{"compound": "P63/mmc NbSe2(0001) on P41212 SiO2(001)", "method": "r²SCAN+rVV10", "closest atomic contact across the interface [Å]": 1.79, "interface dipole [eV]": -1.60}
{"compound": "Pm-3m ScAl3(111) on P41212 SiO2(101)", "method": "r²SCAN+rVV10", "closest atomic contact across the interface [Å]": 1.91, "interface dipole [eV]": -1.98}
{"compound": "α-Pt2Si(100)/6H SiC(10-10) stack", "method": "r²SCAN+rVV10", "closest atomic contact across the interface [Å]": 1.91}
{"compound": "orthorhombic PtSi(100)/cubic AlP(110) stack", "method": "r²SCAN+rVV10", "closest atomic contact across the interface [Å]": 2.20, "interface dipole [eV]": 0.23}
{"compound": "rhombohedral Pt2Te3(0001)/trigonal La2O2S(0001) stack", "method": "r²SCAN+rVV10", "closest atomic contact across the interface [Å]": 3.34, "interface dipole [eV]": 0.44}
{"compound": "P42/mnm IrO2(110) on I4/mmm Ba2SnO4(001)", "method": "r²SCAN+rVV10", "closest atomic contact across the interface [Å]": 1.91, "interface dipole [eV]": 3.79}
{"compound": "rhombohedral Bi4Se3(0001)/monoclinic TaON(100) stack", "method": "r²SCAN+rVV10", "closest atomic contact across the interface [Å]": 2.85, "interface dipole [eV]": -0.76}
{"compound": "orthorhombic Zr3AlN(021)/monoclinic HfS3(001) stack", "method": "r²SCAN+rVV10", "closest atomic contact across the interface [Å]": 2.26, "interface dipole [eV]": -0.53}
{"compound": "trigonal BiPO4(10-10)/cubic antiperovskite Ca3PN(110) stack", "method": "r²SCAN+rVV10", "closest atomic contact across the interface [Å]": 2.19}
{"compound": "rhombohedral NiS(10-11)/rutile CoF2(101) stack", "method": "r²SCAN+rVV10", "closest atomic contact across the interface [Å]": 2.15}
{"compound": "Im-3m Mo(111) on Fm-3m Li2Te(111)", "method": "r²SCAN+rVV10", "closest atomic contact across the interface [Å]": 2.70, "interface dipole [eV]": 2.29}
{"compound": "cubic Y3Al5O12(110)/cubic AlSb(110) stack", "method": "r²SCAN+rVV10", "closest atomic contact across the interface [Å]": 1.76}
{"compound": "AlB2-type YbSi2(11-20)/tetragonal Sr3SiO5(101) stack", "method": "r²SCAN+rVV10", "closest atomic contact across the interface [Å]": 1.73, "interface dipole [eV]": 1.62}
{"compound": "P63mc MoN(10-10) on Fm-3m HoS(100)", "method": "r²SCAN+rVV10", "closest atomic contact across the interface [Å]": 2.35, "contact potential V_c [eV]": 2.49}
{"compound": "P63/mmc WSe2(0001) on I41/a NbO2(100)", "method": "r²SCAN+rVV10", "closest atomic contact across the interface [Å]": 3.09, "interface dipole [eV]": 0.48}
{"compound": "Pm-3m TbZn(110) on R-3m Bi2Se3(0001)", "method": "r²SCAN+rVV10", "closest atomic contact across the interface [Å]": 2.54, "interface dipole [eV]": -1.05}